Simulation summary

Calculations on tetragonal TbCuAs2 in P4/nmm (-0.75% biaxial strain in the (001) plane) with GGA-PBEsol yield a strain component in the direction normal to (001) of 0.717 %.

Calculations on CoPtNi3Al5 in I4mm (-3% biaxial strain in the (001) plane) with r²SCAN yield a strain component in the direction normal to (001) of 4.877 %.

With GGA-PBEsol, we obtain for tetragonal Co2Sn3 in P-4c2 (+1% biaxial strain in the (001) plane) a strain component in the direction normal to (001) of -0.884 %.

With r²SCAN, we obtain for tetragonal MgBi2O6 in P42/mnm (+1% biaxial strain in the (001) plane) a strain component in the direction normal to (001) of -0.634 %.

With r²SCAN, we obtain for tetragonal NaLiCdTiO4 in I-4 (+1.5% biaxial strain in the (001) plane) a strain component in the direction normal to (001) of -2.949 %.